DFT results

r2SCAN+rVV10 predicts that CH6CdCl3N3 [Pnma] has a H 1s orbital occupancy per atom of 0.5, a mean energy of the filled hydrogen 1s states measured from the valence band edge of -6.98 eV, a Cl 3p orbital occupancy per atom of 5.7 and a mean energy of the filled chlorine 3p states measured from the valence band edge of -1.26 eV.

r2SCAN meta-GGA predicts that Ti6GaP2 [P-62m] has a P 3p orbital occupancy per atom of 3.9 and an occupied P 3p band center relative to the Fermi level of -4.15 eV.

r2SCAN+rVV10 gives C15H5NO9Ru3S [P-1] a N 2p orbital occupancy per atom of 3.9, a mean energy of the filled nitrogen 2p states measured from the valence band edge of -3.87 eV, a H 1s orbital occupancy per atom of 0.7, a mean energy of the filled hydrogen 1s states measured from the valence band edge of -5.58 eV, a Ru 4d orbital occupancy per atom of 6.9 and a mean energy of the filled ruthenium 4d states measured from the valence band edge of -3.15 eV.

r2SCAN meta-GGA predicts that Na3Mn2USe6 [C2/m] has a Mn 3d orbital occupancy per atom of 5.3, a mean energy of the filled manganese 3d states measured from the valence band edge of -3.16 eV, a U 6d orbital occupancy per atom of 2.6, a U 5f orbital occupancy per atom of 2.8, a mean energy of the filled uranium 5f states measured from the valence band edge of -1.34 eV and a Se 4p orbital occupancy per atom of 4.8.

r2SCAN+U gives Ba2EuPuO6 [P21/c] a Pu 6d orbital occupancy per atom of 1.7, a mean energy of the filled plutonium 6d states measured from the valence band edge of -3.15 eV, a Pu 5f orbital occupancy per atom of 4.6, a mean energy of the filled plutonium 5f states measured from the valence band edge of -1.70 eV, an O 2p orbital occupancy per atom of 4.9 and a mean energy of the filled oxygen 2p states measured from the valence band edge of -2.19 eV.

r2SCAN+rVV10 gives Eu(NH3)2Br2 [C2/m] a Eu 5d orbital occupancy per atom of 0.8, a mean energy of the filled europium 5d states measured from the valence band edge of -5.18 eV, a Eu 4f orbital occupancy per atom of 7.0, a mean energy of the filled europium 4f states measured from the valence band edge of -0.11 eV, a N 2p orbital occupancy per atom of 4.3 and a mean energy of the filled nitrogen 2p states measured from the valence band edge of -8.17 eV.

r2SCAN meta-GGA predicts that BaAuGa2Sn [Imm2] has a Ga 4p orbital occupancy per atom of 2.3, an occupied Ga 4p band center relative to the Fermi level of -3.00 eV, a Sn 5s orbital occupancy per atom of 1.4, an occupied Sn 5s band center relative to the Fermi level of -7.28 eV, a Sn 5p orbital occupancy per atom of 2.9 and an occupied Sn 5p band center relative to the Fermi level of -3.03 eV.

r2SCAN meta-GGA gives Ba2Mg4GeSi3 [P-4m2] a Ba 5p orbital occupancy per atom of 6.0, an occupied Ba 5p band center relative to the Fermi level of -13.43 eV, a Ge 4s orbital occupancy per atom of 1.8, an occupied Ge 4s band center relative to the Fermi level of -8.10 eV, a Ge 4p orbital occupancy per atom of 3.6 and an occupied Ge 4p band center relative to the Fermi level of -2.13 eV.